{"compound": "Sc₂Cr₃Si₄", "space_group": "No. 14", "method": "r2SCAN", "Vzz(Sc) [×10²¹ V/m²]": 1.23, "EFG asymmetry parameter η at the Sc site": 0.71, "magnitude of the Sc quadrupole coupling constant [MHz]": 6.55, "Sc NQR frequency ν_NQR (highest line) [MHz]": 1.33}
{"compound": "2H-BaMnO₃", "space_group": "No. 194", "method": "r2SCAN+U", "Vzz(Ba) [×10²¹ V/m²]": 10.4, "EFG asymmetry parameter η at the Ba site": 0.00, "magnitude of the Ba quadrupole coupling constant [MHz]": 59.4, "Ba NQR frequency ν_NQR (highest line) [MHz]": 29.7, "Vzz(Mn) [×10²¹ V/m²]": -1.94, "EFG asymmetry parameter η at the Mn site": 0.00}